Simulation summary

C4H6N2S2Sn in Pmmn | SevenNet-0+D3(BJ) (machine-learned potential) | unit cell volume (Z = 2): 389.9 Å³ | volume per atom: 13.00 Å³
KBO2 in I-42d | r²SCAN | unit cell volume: 160.0 Å³ | number of atoms in the cell: 16
Cu8SnSi in P4/m | optB86b-vdW | unit cell volume: 127.6 Å³ | number of formula units Z: 1 | volume per atom: 12.76 Å³
K2FeNiCl6 in C2 | GGA-PBEsol | unit cell volume (Z = 2): 524.5 Å³ | volume per atom: 26.22 Å³
Pt3Zn3AlSi in Amm2 | GGA-PBE | unit cell volume: 237.6 Å³ | number of atoms in the cell: 16
Ti3GeO in Pm-3m | TM (remark: doubtful) | unit cell volume: 68.38 Å³ | number of formula units Z: 1
PbSnO2S in P4/mmm | GGA-PBE | unit cell volume: 87.82 Å³ | number of atoms in the cell: 5
Mg3Hg2Sn in Pmma | GGA-PBEsol | unit cell volume (12 atoms): 256.3 Å³
Rb2AgNbO4 in I-42m | vdW-DF2 | unit cell volume (Z = 2): 355.3 Å³
Hf4CO3 in P4/mmm | LAK | unit cell volume (Z = 1): 97.18 Å³
NiCu in Fdd2 | MEAM (force field) | unit cell volume (32 atoms): 363.7 Å³
BaIn4Bi2 in C2/m | GGA-PBEsol | unit cell volume: 420.1 Å³ | number of atoms in the cell: 14
ZrLi in Pm-3m | MACE-MPA-0 (machine-learned potential) | unit cell volume: 37.62 Å³ | number of atoms in the cell: 2 | volume per atom: 18.81 Å³
Sn4ZnSe5 in I4/mmm | r²SCAN | unit cell volume (20 atoms): 536.9 Å³ | volume per atom: 26.85 Å³
orthorhombic perovskite NaTaO3 in Pnma | r²SCAN | unit cell volume (Z = 4): 233.6 Å³ | volume per atom: 11.68 Å³
VO(BO3) in R3m | r²SCAN+U | unit cell volume (hexagonal axes, 18 atoms): 291.8 Å³